Simulation summary

At the HSE06 level, TiFe$_4$In (space group F$\bar{4}$3m, no. 216) (remark: doubtful) shows a computed band-gap energy of 0.00 eV.

At the HSE06 level, LiSr3TaO6 (space group R-3c) shows a computed band-gap energy of 5.40 eV.

At the r²SCAN level, Au (space group Pm-3n) shows a computed band-gap energy of 0.00 eV. In the lab, Au (Fm-3m) shows a band gap of 0 eV (a metal, no gap).

At the HSEsol level, ordered In$_{0.25}$Ga$_{0.25}$Al$_{0.5}$P (space group Amm2, no. 38) ((001) in-plane biaxial strain of +0.5%) shows a computed band-gap energy of 2.09 eV.

At the HSE06 level, LiLaBiH (space group P4/nmm, no. 129) shows a computed band-gap energy of 0.48 eV.

At the GGA-PBEsol level, Ba3SrCa4Sn2Si2 (space group P1) (2 + 2 superlattice) shows a computed band-gap energy of 0.22 eV.

At the HSE06 level, Rb$_6$MgS$_4$ (space group P6$_3$mc, no. 186) shows a computed band-gap energy of 2.94 eV.

According to r2SCAN+rVV10, CsAg$_2$TaTe$_4$ (space group Ama2, no. 40) has a computed band-gap energy of 1.48 eV.

At the HSE06 level, Hf2CSi (space group P63/mmc) shows a computed band-gap energy of 0.00 eV.

At the r²SCAN level, YbGaAl (space group P63/mmc) shows a computed band-gap energy of 0.00 eV.

According to HSE06, LaAtCl$_2$ (space group P2$_1$/m, no. 11) has a computed band-gap energy of 3.55 eV.

At the rVV10 level, AsF$_3$ (space group Cmcm, no. 63) (remark: doubtful: it relaxed to a cell whose proportions differ from the given one's by over 8%) shows a computed band-gap energy of 3.68 eV.

At the r2SCAN+rVV10 level, CsGaSnS$_4$ (space group P2$_1$/m, no. 11) shows a computed band-gap energy of 2.22 eV. In the lab, CsGaSnS4 (α, orthorhombic) shows a band gap of 3.07 eV.

According to GFN1-xTB (tight binding), Si$_7$C (space group P$\bar{4}$m2, no. 115) (external pressure of 10 GPa) has a computed band-gap energy of 0.00 eV.

According to r²SCAN, Ca$_5$Ga$_4$Sn (space group P4/mmm, no. 123) has a computed band-gap energy of 0.00 eV.

According to HSE06, GdAu3O6 (space group P-1) has a computed band-gap energy of 2.13 eV.

According to HISS, Zn$_3$LaAl$_8$ (space group P3m1, no. 156) has a computed band-gap energy of 0.00 eV.

According to HSE06, Ag$_2$SeO$_4$ (space group Fddd, no. 70) has a computed band-gap energy of 2.19 eV.

According to r2SCAN+rVV10, La$_4$GaTeSe$_2$ (space group P2/m, no. 10) has a computed band-gap energy of 0.00 eV.

At the r2SCAN+rVV10 level, LiCs2AsS4 (space group Fddd) shows a computed band-gap energy of 2.44 eV.

According to HSE06, Ba2SnTe3 (space group C2/m) has a computed band-gap energy of 1.92 eV.

At the r2SCAN+U level, MoP$_2$O$_7$ (space group Pa$\bar{3}$, no. 205) shows a computed band-gap energy of 1.34 eV.

According to MS0, Ir$_{12}$FeCo$_2$ (space group I4/m, no. 87) has a computed band-gap energy of 0.00 eV.

At the HSE06 level, NiSn$_3$(PO$_4$)$_4$ (space group Pm, no. 6) shows a computed band-gap energy of 2.04 eV.